First-principles data

In4AlGaP2Sb4 (P1); r2SCAN0+SOC; energy of mixing from In2AlPSb2 and In2GaPSb2 in the Cm structure 0.337 meV/atom